Calculated properties

With DFT-r2SCAN, we obtain for Li4OsO5 [C2/c, #15] a conventional cell volume of 342.0 Å³, a number of atoms in the cell of 40 and a volume per atom of 8.550 Å³.